First-principles data

P4/mmm MnGa(101) on R3m MoS2(0001) by r2SCAN+rVV10 with HSE06 band edges (remark: this method failed a lab check: a barrier's change between two metals on one substrate) -> n-type SBH 0.55 eV, p-type SBH 0.86 eV
TaV2/Ge(111) stack by r2SCAN with HSE06 band edges (remark: this method failed its lab check) -> n-type SBH 0.51 eV, p-type SBH 0.15 eV